| Formula | Symmetry | Theory | Result |
|---|---|---|---|
| C<sub>10</sub>H<sub>10</sub>CuN<sub>2</sub>S<sub>8</sub> | P-1, triclinic | r2SCAN+D3(BJ) | conventional cell volume (Z = 2) 794.2 Å³ |
| TlBiTe<sub>2</sub> | R-3m, rhombohedral | r2SCAN+rVV10 | conventional cell volume (hexagonal axes, 12 atoms) 418.1 Å³; volume per atom 34.84 Å³ |
| BaNbN<sub>2</sub> | P4/nmm, tetragonal | r²SCAN | conventional cell volume 137.4 Å³; number of atoms in the cell 8 |
| YBiHgO<sub>4</sub> | C2/m, monoclinic | r²SCAN | conventional cell volume 440.7 Å³; number of atoms in the cell 28 |